First-principles data

* NdCoSi3 (space group I4mm): MACE-MPA-0 (machine-learned potential) unit cell volume (10 atoms) 165.6 Å³, volume per atom 16.56 Å³
* As5 In7 P1 Sb1 (space group R3m): LDA unit cell volume (hexagonal axes) 1179 Å³, number of atoms in the cell 42
* Br1 Cl1 H1 Y1 (space group R3m): r2SCAN+rVV10 unit cell volume (hexagonal axes) 249.8 Å³, number of formula units Z 3
* WRuIrRh (space group Pmmm): HSE06 unit cell volume 55.91 Å³, number of atoms in the cell 4, volume per atom 13.98 Å³
* Mo8 Nb1 W2 (space group C2/m): SevenNet-0 (machine-learned potential) unit cell volume (Z = 2) 356.7 Å³
* Br6 Cr2 Cs3 I3 (space group R3m): PBE unit cell volume (hexagonal axes, 42 atoms) 1636 Å³
* As4 Si3 (space group Fd-3m): LDA unit cell volume (56 atoms) 1084 Å³
* Co1 Hf1 Sc1 (space group Ima2): PBEsol unit cell volume 210.6 Å³, number of formula units Z 4
* C14H10N2O4S (space group P-1): r2SCAN+rVV10 unit cell volume (62 atoms) 627.4 Å³, volume per atom 10.12 Å³
* Ge1 Ti1 (space group P4/mmm): r2SCAN unit cell volume (2 atoms) 31.38 Å³
* Cd5P2I4 (space group Pm): r2SCAN+rVV10 unit cell volume 373.6 Å³, number of formula units Z 1
* BaLaAlO4 (space group I4mm): LDA unit cell volume 183.2 Å³, number of formula units Z 2
* WC-type VN (space group P-6m2): r2SCAN unit cell volume 16.97 Å³, number of atoms in the cell 2
* Al1 O3 Sb1 (space group P-31m): PBE unit cell volume (Z = 2) 194.4 Å³
* In1 Sn2 Y1 (space group P4/mmm): r2SCAN unit cell volume 101.9 Å³, number of atoms in the cell 4
* RbPdCrF6 (space group Amm2): r2SCAN+U unit cell volume (18 atoms) 287.5 Å³